{"formula": "C1 Hf1 N2 Ta2", "sg": "Immm", "xc": "DFT-PBEsol", "electron-phonon coupling constant λ": 1.037, "electrons' mean free path at 300 K [nm]": 3.369}
{"formula": "Be", "sg": "P63/mmc", "case": "+5.4% shear strain between [0001] and [11-20]", "xc": "DFT-r2SCAN", "electron-phonon coupling constant λ": 0.182, "electrons' mean free path at 300 K [nm]": 60.00, "measured": "unstrained Be (P63/mmc): electron–phonon coupling constant 0.23 (by McMillan's formula)"}
{"formula": "Ca2 N3 Sc1", "sg": "Immm", "xc": "DFT-r2SCAN", "remark": "doubtful: a missing or small moment may come from starting with too little spin, or none", "electron-phonon coupling constant λ": 0.458, "electrons' mean free path at 300 K [nm]": 4.104}
{"formula": "Ag", "sg": "Fm-3m", "xc": "DFT-PBEsol", "electron-phonon coupling constant λ": 0.124, "electrons' mean free path at 300 K [nm]": 52.86, "measured": "electron–phonon coupling constant 0.1 (point-contact (transport-like) lambda, free-electron model, point-contact spectroscopy)"}